Computed values

When rhombohedral ZnSn(BO3)2 (space group R-3) is calculated with r2SCAN+rVV10, the depth of the self-trapped hole's level is 1.41 eV and the hole self-trapping energy is 0.365 eV. When Sr6N3H2Cl (space group P-3m1) is calculated with HSE, the calculated least direct gap is 2.81 eV and the calculated band gap with spin-orbit coupling is 2.80 eV. When RbGdTeSe (space group R3m) is calculated with r2SCAN+rVV10 shifted to the HSE06 gap, the refractive index at 589 nm (across c) is 2.77 and the refractive index at 589 nm (along c) is 2.49. We ran r²SCAN on Ta6RuGa (space group Pm-3) and found that its reflectance (450 nm) is 59 %, its reflectance (550 nm) is 69 %, its reflectance (633 nm) is 69 % and its reflectance (650 nm) is 69 %.